First-principles data

Crystal  Space group  System  Functional  Remark  Result
ecandrewsite (zinc metatitanate)  -  nitrogen-on-oxygen substitution (NO), in the growth that favours it most  r2SCAN with HSE06 band edges  further charges may be stable  defect formation energy at the valence band maximum (q = +3) -2.14 eV; defect formation energy at the valence band maximum (q = +1) 1.15 eV; defect formation energy at the valence band maximum (q = 0) 2.74 eV; defect formation energy at the valence band maximum (q = -1) 4.55 eV
aluminium tetraoxycarbide  No. 36  oxygen-on-carbon antisite (OC), in the growth that favours it most  r2SCAN with HSE06 band edges  -  defect formation energy at the valence band maximum (q = +2) -3.02 eV; defect formation energy at the valence band maximum (q = 0) 3.00 eV; defect formation energy at the valence band maximum (q = -1) 7.96 eV; defect formation energy at the valence band maximum (q = -2) 13.88 eV
BiSbTe3  P2/m  Te on Bi's site, in the growth that favours it most  r2SCAN+rVV10 with HSE06 band edges  further charges may be stable  defect formation energy at the valence band maximum (q = +1) 0.32 eV; defect formation energy at the valence band maximum (q = 0) 0.77 eV; defect formation energy at the valence band maximum (q = -1) 1.05 eV
CsK2Ho(PO4)2  No. 164  terbium-on-holmium substitution (TbHo), in the growth that favours it most  r2SCAN with HSE06 band edges  -  defect formation energy at the valence band maximum (q = 0) -0.07 eV
La2Pd2O5  P42/m  N on O's site, site 8k at 0.2 0.59 0.24, in the growth that favours it most  r2SCAN with HSE06 band edges  -  defect formation energy at the valence band maximum (q = +1) 2.51 eV; defect formation energy at the valence band maximum (q = 0) 3.02 eV; defect formation energy at the valence band maximum (q = -1) 4.64 eV
monoclinic aluminum orthoniobate  -  vacancy on the oxygen sublattice (VO), site 4i at 0.37 0 0.81, in the growth that favours it most  r2SCAN with HSE06 band edges  -  defect formation energy at the valence band maximum (q = +2) -4.81 eV; defect formation energy at the valence band maximum (q = +1) -1.56 eV
MgGaF5  No. 20  tin-on-gallium substitution (SnGa), in the growth that favours it most  r2SCAN with HSE06 band edges  -  defect formation energy at the valence band maximum (q = +1) -4.39 eV; defect formation energy at the valence band maximum (q = 0) 1.74 eV; defect formation energy at the valence band maximum (q = -1) 8.07 eV
Bi3In4S10  No. 2  chlorine-on-sulfur substitution (ClS), site 2i at 0.38 0.46 0.67, in the growth that favours it most  r2SCAN with HSE06 band edges  further charges may be stable  defect formation energy at the valence band maximum (q = +1) -0.70 eV; defect formation energy at the valence band maximum (q = 0) 0.88 eV